{"formula": "triclinic Zr₆CuO (010)", "sg": "P1̄", "case": "terminated by a half layer of O over Zr", "xc": "r²SCAN", "surface energy γ [J/m2]": 1.68}
{"formula": "ScMgIn2", "sg": "P4/mmm", "xc": "r²SCAN", "bulk modulus B0 [GPa]": 65}
{"formula": "As2S3", "sg": "P-1", "xc": "HSE06+D3", "longest As bond length in the first coordination shell [Å]": 2.264}
{"formula": "tetragonal Cs₂TlTaSe₄", "sg": "I4̄2m", "xc": "r²SCAN", "remark": "without LO-TO splitting", "highest optical phonon frequency at Γ [1/cm]": 274}
{"formula": "tetragonal LiPtPd₂", "sg": "P4/mmm", "xc": "PBEsol+DMFT", "largest screened d-shell local moment in the paramagnetic phase [Bohr magnetons]": 0.061, "maximum short-time (τ = 0) d-shell moment [Bohr magnetons]": 0.715, "quasiparticle mass enhancement 1/Z": 1.070}
{"formula": "MgS", "sg": "F-43m", "case": "N on S's site", "xc": "r2SCAN with HSE06 band edges", "remark": "further charges may be stable", "(2+/0) transition level below the conduction band [eV]": 3.95, "(0/1-) acceptor level above the valence band [eV]": 1.41, "(0/1-) acceptor level below the conduction band [eV]": 3.11}
{"formula": "VO2F", "sg": "C2/m", "xc": "r2SCAN+U+rVV10", "V/N [Å³/atom]": 12.3}
{"formula": "Y5Sn4", "sg": "Cmce", "xc": "r²SCAN", "bulk modulus B0 [GPa]": 64}
{"formula": "orthorhombic NaCa₂ReN₄", "sg": "Pmn2₁", "xc": "r²SCAN", "Re 5d electron count per atom (filled states)": 4.2, "occupied Re 5d band centre relative to the VBM [eV]": -3.83, "N 2p electron count per atom (filled states)": 4.4, "occupied N 2p band centre relative to the VBM [eV]": -1.79}
{"formula": "trigonal Li₂TiF₆ (lithium hexafluorotitanate)", "sg": "P3̄1m", "xc": "r²SCAN", "unit-cell edge length a [Å]": 4.856, "cell length c [Å]": 4.429, "mass density [g cm⁻³]": 3.227, "nearest-neighbor distance averaged over all atoms [Å]": 1.908, "measured": "a = 4.88, c = 4.55 Å (Li2ZrF6 type, high-pressure phase)"}
{"formula": "AgIn2SbTe2", "sg": "Cmc21", "case": "Ag on In's site", "xc": "r2SCAN+rVV10 with HSE06 band edges", "remark": "further charges may be stable", "(1-/2-) double acceptor level above the valence band [eV]": 0.30, "(1-/2-) double acceptor level below the conduction band [eV]": 0.18}
{"formula": "cubic CsAc₃F₁₀", "sg": "Fm3̄m", "case": "at 300 K", "xc": "r²SCAN", "percentage ratio of third-order to harmonic forces under classical thermal sampling": 21, "percentage contribution of four-phonon processes to the scattering of heat-carrying phonons": 22, "wave-like tunneling share of κL in percent": 30}
{"formula": "LiSiH6I", "sg": "P1", "xc": "r2SCAN+rVV10", "energy above the convex hull [meV/atom]": 24, "atomisation energy per atom [eV/atom]": 2.72, "mass density [g cm⁻³]": 1.88, "spin-orbit-corrected formation energy per atom [eV/atom]": -0.279}
{"formula": "monoclinic CrSbS₄", "sg": "C2/m", "xc": "r2SCAN+rVV10", "energy above the convex hull [meV/atom]": 19, "atomisation energy per atom [eV/atom]": 3.72, "mass density [g cm⁻³]": 3.98, "spin-orbit-corrected formation energy per atom [eV/atom]": -0.569}
{"formula": "rhombohedral Cd₂Hg₃S₂Te₃ (112̄0)", "sg": "R3m", "case": "6.6 Å film", "xc": "GGA-PBEsol", "VBM depth below vacuum [eV]": 5.22}
{"formula": "RuTaO4", "sg": "I41md", "xc": "r²SCAN", "mean Ru spin magnetic moment including the spin polarization it induces [Bohr magnetons]": 1}
{"formula": "BaZn2Ga3", "sg": "P6/mmm", "xc": "r²SCAN", "absorption cross section per unit volume of a small sphere in water from 400 to 700 nm [μm²/μm³]": 11, "absorption cross section per unit volume of a small sphere in water from 700 to 1350 nm [μm²/μm³]": 3.7}
{"formula": "monoclinic Eu₃Gd(PO₄)₄", "sg": "Cm", "xc": "r²SCAN", "magnetic moment per atom [μ_B/atom]": 1.04}
{"formula": "Ti4CoSe8", "sg": "C2/m", "xc": "HISS", "calculated band gap [eV]": 0.00}
{"formula": "orthorhombic ZrCr₂CP", "sg": "Cmcm", "xc": "r²SCAN", "Vzz(Zr) [×10²¹ V/m²]": 4.10, "EFG asymmetry parameter η at the Zr site": 0.05, "unsigned quadrupole coupling constant (QCC) of Zr [MHz]": 17.4, "highest NQR transition frequency for Zr [MHz]": 5.23, "Vzz(Cr) [×10²¹ V/m²]": -2.64, "EFG asymmetry parameter η at the Cr site": 0.54}
{"formula": "orthorhombic FePd₃Pt₅", "sg": "Imm2", "case": "spins alternating (001) planes", "xc": "GGA-PBEsol", "remark": "doubtful", "energy relative to the ferromagnetically initialized state [meV per Fe atom]": 46.60}
{"formula": "monoclinic Rb₂H₂S", "sg": "C2/c", "case": "on the lattice of K2H2S", "xc": "G0W0+BSE", "Eb (lowest direct exciton) [eV]": 0.745, "lowest dipole-allowed exciton energy [eV]": 5.120, "refractive index at 589 nm including excitonic effects": 1.946}
{"formula": "trigonal Ce(HPO₃)₂", "sg": "P3̄m1", "xc": "r2SCAN+rVV10", "C11 [GPa]": 121, "C12 [GPa]": 48.0, "C13 [GPa]": 21.4, "C33 [GPa]": 21.6, "C44 [GPa]": 9.5, "C14 [GPa]": 7.4}
{"formula": "rhombohedral InCr₂VO₆", "sg": "R3", "xc": "r2SCAN+U shifted to the HSE06 gap", "photon energy at which the direct absorption coefficient reaches 1 μm⁻¹ [eV]": 3.26, "calculated absorption edge offset above Eg [eV]": 0.04, "photon energy at which the direct absorption coefficient reaches 10 μm⁻¹ [eV]": 3.84, "optical absorption coefficient for vertical transitions at a wavelength of 589 nm [per μm]": 0.00, "ideal solar cell efficiency for a 0.5 μm thick absorber with direct absorption only [%]": 1.5}